{"formula": "YTa3Os2", "sg": "P4/mmm", "xc": "r²SCAN", "density ρ [g/cc]": 15.67, "signed distance to the hull of all other phases (positive above) [meV atom⁻¹]": 80, "cohesive energy (E_coh) [eV/atom]": 7.65, "DOS at the Fermi level [per eV per atom]": 0.48}